DFT results

Calculations on monoclinic SnBS3 (P21/c) with r²SCAN+rVV10 yield an E_exf per unit area of 19.6 meV/Å^2, a layer exfoliation energy (ΔE_exf) of 77 meV/atom and a monolayer ionization potential of 5.91 eV.

Calculations on trigonal gold niobium sulfide (AuNb2S4) (P3m1) with r²SCAN+rVV10 yield an E_exf per unit area of 25.2 meV/Å^2, a layer exfoliation energy (ΔE_exf) of 35 meV/atom, an exfoliation energy for a more favorable stacking order of 27.4 meV/Å^2, a single-layer electronic density of states at the Fermi energy of 0.36 per eV per atom and an electrostatic potential step across the monolayer of 0.10 eV.

Calculations on monoclinic V2OF8 (Cc) with r²SCAN+U+rVV10 yield an E_exf per unit area of 16.0 meV/Å^2.

Calculations on orthorhombic InAsSe3 (Cmc21) with r²SCAN+rVV10 yield an E_exf per unit area of 17.5 meV/Å^2, a layer exfoliation energy (ΔE_exf) of 44 meV/atom, an exfoliation energy for a more favorable stacking order of 18.5 meV/Å^2 and a monolayer ionization potential of 5.71 eV.

Calculations on monoclinic zirconium sulfide (ZrS3) (P21/m) with r²SCAN+rVV10 yield an E_exf per unit area of 20.1 meV/Å^2, a layer exfoliation energy (ΔE_exf) of 47 meV/atom, a monolayer ionization potential of 6.31 eV and a monolayer electron affinity of 4.82 eV.

With r²SCAN+rVV10, we obtain for rhombohedral calcium tin bromide (CaSn3Br8) (R-3m) an E_exf per unit area of 10.8 meV/Å^2, a layer exfoliation energy (ΔE_exf) of 58 meV/atom and a monolayer ionization potential of 6.62 eV.

With r²SCAN+rVV10, we obtain for NiV2Se6 (C2/m) an E_exf per unit area of 23.9 meV/Å^2, a layer exfoliation energy (ΔE_exf) of 78 meV/atom, a single-layer electronic density of states at the Fermi energy of 0.25 per eV per atom, a band overlap energy of an isolated layer of 0.50 eV and a monolayer work function of 5.30 eV.

With r²SCAN+rVV10, we obtain for orthorhombic Ba-Sr-Ni compound BaSr2Ni (Cmcm) an E_exf per unit area of 46.6 meV/Å^2, a layer exfoliation energy (ΔE_exf) of 258 meV/atom, a single-layer electronic density of states at the Fermi energy of 0.58 per eV per atom, a monolayer work function of 2.65 eV and a net moment μ_net of the free-standing layer of 0.48 μB per formula unit.

Calculations on monoclinic LuTiO3I (C2/m) with r²SCAN+rVV10 yield an E_exf per unit area of 13.3 meV/Å^2, a layer exfoliation energy (ΔE_exf) of 20 meV/atom and a monolayer ionization potential of 6.38 eV.

Calculations on CoHPO3·H2O (Pmn21) with r²SCAN+U+rVV10 yield an E_exf per unit area of 13.5 meV/Å^2.

With r²SCAN+rVV10, we obtain for orthorhombic FeC6N2H4Br2 (Pmc21) an E_exf per unit area of 18.0 meV/Å^2, a layer exfoliation energy (ΔE_exf) of 36 meV/atom, a monolayer ionization potential of 4.26 eV, a monolayer electron affinity of 3.52 eV and a monolayer thickness excluding van der Waals radii of 9.30 Å.

Calculations on trigonal gallium niobium selenide (GaNb4Se9) (P3m1) with r²SCAN+rVV10 yield an E_exf per unit area of 12.1 meV/Å^2.

Calculations on monoclinic AgSbBr4 (C2/c) with r²SCAN+rVV10 yield an E_exf per unit area of 14.5 meV/Å^2, a layer exfoliation energy (ΔE_exf) of 56 meV/atom and a monolayer ionization potential of 6.49 eV.

With r²SCAN+D4, we obtain for monoclinic hafnium telluride (HfTe3) (P21/m) an E_exf per unit area of 18.7 meV/Å^2.

Calculations on PuH2Br (R-3m) with r²SCAN+rVV10 yield an E_exf per unit area of 15.6 meV/Å^2, a layer exfoliation energy (ΔE_exf) of 25 meV/atom and a monolayer ionization potential of 5.59 eV.